Calculated properties

- Ba₅H(BO₃)₃ (space group C222₁, No. 20): HSE theoretical min. direct gap 5.11 eV, theoretical Eg^SOC 5.11 eV
- Pb₄Te₃I₂ (space group C2/m, No. 12): r2SCAN+rVV10 shifted to the HSE06 gap theoretical optical absorption onset relative to Eg 0.11 eV, direct absorption edge (α = 10 μm⁻¹) 2.09 eV, α_direct at λ = 589 nm 11 per μm, ideal solar conversion efficiency of a 0.5 micron thick PV cell without phonon-assisted absorption 26.2 %
- Na₂CaAsF (space group P4/mmm, No. 123): r2SCAN shifted to the HSE06 gap long-wavelength index of refraction 2.46, ion-clamped dielectric constant 6.07, refractive index n (λ = 589 nm) 3.11, long-wavelength birefringence 0.270, birefringence Δn at 589 nm 0.819, direct absorption edge (α = 1 μm⁻¹) 2.00 eV
- Sc₃PdGa₃ (space group C2/m, No. 12): r²SCAN Sc 3d partial density of states at the Fermi level per eV per Sc atom 0.71, Pd 4d partial density of states at the Fermi level per eV per Pd atom 0.18, Ga 4s partial density of states at the Fermi level per eV per Ga atom 0.015, Ga 4p partial density of states at the Fermi level per eV per Ga atom 0.28
- Zr3S2Se4 (space group R3): B1WC theoretical minimum direct energy gap 1.981 eV
- C₅H₇Cl₂N₅O (space group Pnma, No. 62): r2SCAN+rVV10 number of electrons in occupied 2p states per N atom 3.5, occupied N 2p band center relative to the valence band maximum -6.18 eV, number of electrons in occupied 3p states per Cl atom 5.7, occupied Cl 3p band center relative to the valence band maximum -0.90 eV
- Sr2Zn2Sb2O (space group P63/mmc): r2SCAN+D3(BJ)-ATM hole eff. mass (directional harmonic avg.) 0.160 m0
- YScS3 (space group Pnma), at 600 K: r²SCAN lattice contribution to the thermal conductivity parallel to a 0.82 W/m-K, κ_lat (b axis) 2.1 W/m-K, lattice part of the thermal conductivity along c 1.1 W/m-K